Calculated properties

Crystal	Symmetry	Case	expt.	Theory	Remark	Result
CrSe2	P-3m1, #164	-	-	r²SCAN+rVV10	-	V/N 20 A^3/atom
chalcopyrite-ordered AsGa2Sb	-	hole carriers	-	HSE06 with spin–orbit coupling	-	Seebeck coefficient S at T = 900 K and doping concentration 1e+18 cm⁻³ 577 μV/K; Seebeck coefficient S at T = 900 K and doping concentration 1e+19 cm⁻³ 387 μV/K; Seebeck coefficient S at T = 900 K and doping concentration 1e+20 cm⁻³ 207 μV/K; Seebeck coefficient S at T = 900 K and doping concentration 1e+21 cm⁻³ 85 μV/K
P3S2TeY6	C2/m, #12	-	-	DFT-r2SCAN	-	DOS at the Fermi level 0.33 per eV per atom
GaS4Y6	Cmcm, #63	-	-	DFT-r2SCAN	-	V/N 23 A^3/atom
LuRu2	P6_3/mmc, #194	double counting: fixed, kelvin: 600	LuRu2 (C14, P63/mmc): band gap = 0 eV (a metal, no gap)	PBEsol+DMFT at 600 K with a fixed double counting, paramagnetic	-	DMFT gap in the paramagnetic phase 0.0 eV; correlation-induced mass enhancement calculated with DMFT 1.20; γ_DMFT per f.u. 10.1 mJ/(mol K²); largest PM-state long-lived site magnetic moment along one axis calculated with DMFT 0.20 μ_B; largest instantaneous local magnetic moment along one axis from DMFT 1.56 μ_B
NbIrPb	F-43m	-	-	DFT (LDA)	-	lowest Γ-point phonon frequency excluding acoustic modes (imaginary reported as negative) 159.4 cm-1
B2Ru5Sc2V	P4/mbm, #127	-	-	DFT-r2SCAN	-	magnitude of the V quadrupole coupling constant 2.18 MHz; highest V NQR frequency 0.468 MHz; electric field gradient Vzz at B 0.05 ×10²¹ V/m²; ηQ(B) 0.56; magnitude of the B quadrupole coupling constant 0.051 MHz; highest B NQR frequency 0.027 MHz
AsNa3S3	P2_13, #198	native S interstitial (S_i)	-	r²SCAN with HSE06 band edges	further charges may be stable	zero-phonon line for electron capture in charge state +1 2.91 eV; E_rel (e⁻ capture at q = +1) 0.55 eV; average phonon energy for electron capture in charge state +1 28 meV; lower bound on the Huang–Rhys factor S for electron capture in charge state +1 19.2; classical NMP barrier (e⁻ capture, initial charge state +1) 2.56 eV; photoluminescence peak energy for radiative recombination of a conduction-band electron with the defect in charge state +1 2.36 eV